Computed values

r²SCAN+rVV10 predicts that Ba<sub>2</sub>ZnPN (P2<sub>1</sub>/m, No. 11) has a r.m.s. amplitude of vibration of barium parallel to the a axis at 298 K of 0.105 Å, a root mean square displacement (RMSD) of Ba along the crystallographic b axis at 298 K of 0.099 Å, a root mean square atomic displacement (Ba, ∥ c, 298 K) of 0.099 Å, a r.m.s. amplitude of vibration of zinc parallel to the a axis at 298 K of 0.093 Å, a root mean square displacement (RMSD) of Zn along the crystallographic b axis at 298 K of 0.100 Å and a root mean square atomic displacement (Zn, ∥ c, 298 K) of 0.105 Å.
r2SCAN meta-GGA gives Eu2PdH4 (Pnma) a r.m.s. amplitude of vibration of europium parallel to the a axis at 298 K of 0.100 Å, a root mean square displacement (RMSD) of Eu along the crystallographic b axis at 298 K of 0.105 Å, a root mean square atomic displacement (Eu, ∥ c, 298 K) of 0.104 Å, a r.m.s. amplitude of vibration of palladium parallel to the a axis at 298 K of 0.102 Å, a root mean square displacement (RMSD) of Pd along the crystallographic b axis at 298 K of 0.101 Å and a root mean square atomic displacement (Pd, ∥ c, 298 K) of 0.105 Å.
r2SCAN meta-GGA predicts that LaYO<sub>2</sub>(CN<sub>2</sub>) (P3m1, No. 156) has a root mean square atomic displacement (O, ∥ c, 298 K) of 0.089 Å, an rms thermal displacement of O atoms normal to the c axis at 298 K of 0.087 Å, a root mean square atomic displacement (N, ∥ c, 298 K) of 0.083 Å and an rms thermal displacement of N atoms normal to the c axis at 298 K of 0.120 Å.
r²SCAN+rVV10 predicts that CaAg<sub>2</sub>F<sub>6</sub> (P-1, No. 2) has a r.m.s. amplitude of vibration of silver parallel to the a axis at 298 K of 0.097 Å, a root mean square displacement (RMSD) of Ag along the crystallographic b axis at 298 K of 0.104 Å, a root mean square atomic displacement (Ag, ∥ c, 298 K) of 0.087 Å, a r.m.s. amplitude of vibration of calcium parallel to the a axis at 298 K of 0.093 Å, a root mean square displacement (RMSD) of Ca along the crystallographic b axis at 298 K of 0.095 Å and a root mean square atomic displacement (Ca, ∥ c, 298 K) of 0.090 Å.